First-principles data

Within r2SCAN, Cs3LiO (space group P6_3/mcm) is found to have a unit-cell volume (10 atoms) of 601.9 Å³.
Within r2SCAN, Li3Ba2TaN4 (space group C2/c) is found to have a unit-cell volume of 617.0 Å³, a number of formula units Z of 4 and a volume per atom of 15.42 Å³.
Within r2SCAN, SrAl2S4 (space group I422) is found to have a unit-cell volume (14 atoms) of 331.0 Å³ and a volume per atom of 23.64 Å³.
Fe6SiAs2 (space group P-62m) was studied in PBE, where its unit-cell volume equals 110.3 Å³, its number of atoms in the cell equals 9 and its volume per atom equals 12.26 Å³.
Ca2IrSi (space group R3m) was studied in r2SCAN+rVV10, where its unit-cell volume (hexagonal axes, Z = 3) equals 329.5 Å³.
Within SevenNet-0 (machine-learned potential), YInFe2O6 (space group R32) is found to have a unit-cell volume (hexagonal axes) of 351.5 Å³ and a number of atoms in the cell of 30.
In2AlN2Sb (space group Imm2) was studied in AM05, where its unit-cell volume (Z = 2) equals 229.7 Å³.
MgZnTe2 (space group I-42d) was studied in r2SCAN+rVV10, where its unit-cell volume equals 494.2 Å³ and its number of formula units Z equals 4.
BaAg2 (space group P6/mmm) was studied in r2SCAN, where its unit-cell volume (Z = 1) equals 89.46 Å³.
ZrTaC2 (space group Pmmn) was studied in r2SCAN, where its unit-cell volume (8 atoms) equals 96.16 Å³.
MgAu2HfS4 (space group C2/c) was studied in HSEsol, where its unit-cell volume (32 atoms) equals 701.4 Å³.
AlBAs2 (space group P-4m2) was studied in PBEsol, where its unit-cell volume (4 atoms) equals 72.16 Å³.
Within r2SCAN+rVV10, Zr3Te (space group I-4) is found to have a unit-cell volume of 728.0 Å³ and a number of atoms in the cell of 32.
Ba2Ag2SeTeF2 (space group P4mm) was studied in optB88-vdW, where its unit-cell volume (8 atoms) equals 195.4 Å³.
Within r2SCAN, Mg5TaO6 (space group C2/m) (remark: doubtful: a missing or small moment may come from starting with too little spin, or none) is found to have a unit-cell volume of 237.6 Å³, a number of atoms in the cell of 24 and a volume per atom of 9.900 Å³.
Within HSE06, lambda-PrBO3 is found to have a unit-cell volume (20 atoms) of 240.6 Å³ and a volume per atom of 12.03 Å³.
Na2MgGeO4 (space group Pc) was studied in r2SCAN, where its unit-cell volume equals 213.4 Å³ and its number of formula units Z equals 2.
Within r2SCAN, Mn2Fe2AsS (space group Cmcm) is found to have a unit-cell volume (24 atoms) of 365.8 Å³.
NbNiAl (space group F-43m) was studied in TM, where its unit-cell volume (Z = 4) equals 187.5 Å³.
Zr3Mo (space group Immm) was studied in OFR2, where its unit-cell volume (8 atoms) equals 164.9 Å³ and its volume per atom equals 20.61 Å³.
Within PET-MAD-S 1.6 (machine-learned potential), AlSiO3 (space group P-31m) is found to have a unit-cell volume of 107.2 Å³ and a number of atoms in the cell of 10.
β-Ge3N4 (space group P6_3/m) was studied in PBE+D3, where its unit-cell volume (14 atoms) equals 175.3 Å³.
tetragonal Na3PS4 (space group P-421c) was studied in r2SCAN, where its unit-cell volume (Z = 2) equals 340.8 Å³.
NaCuO (space group P4/mmm) was studied in SevenNet-l3i5 (machine-learned potential), where its unit-cell volume equals 43.44 Å³ and its number of atoms in the cell equals 3.
Within PET-OMat-S+D3(BJ) (machine-learned potential), MgZn2SSe2 (space group Imm2) is found to have a unit-cell volume of 270.6 Å³, a number of formula units Z of 2 and a volume per atom of 22.55 Å³.
Sc2AuCu (space group Fm-3m) was studied in AM05, where its unit-cell volume equals 285.9 Å³ and its number of formula units Z equals 4.
Fe2Au5Si (space group Pbam) was studied in r2SCAN+rVV10 (remark: not the ground state), where its unit-cell volume (16 atoms) equals 253.7 Å³ and its volume per atom equals 15.85 Å³.
Within r2SCAN, Sr18Ni9O35 (space group Immm) is found to have a unit-cell volume (124 atoms) of 1600 Å³.
Within r2SCAN, MgGa2GeN4 (space group Pmn2_1) is found to have a unit-cell volume of 184.6 Å³, a number of formula units Z of 2 and a volume per atom of 11.54 Å³.
Within r2SCAN, LiHgInPb (space group Pmm2) is found to have a unit-cell volume of 98.48 Å³ and a number of atoms in the cell of 4.
Within r2SCAN+D3(BJ), Au2Ga2Se3S (space group Cm) is found to have a unit-cell volume of 403.1 Å³, a number of formula units Z of 2 and a volume per atom of 25.19 Å³.
Within HSE06, K2O (space group P42/mnm) is found to have a unit-cell volume of 155.7 Å³ and a number of atoms in the cell of 6.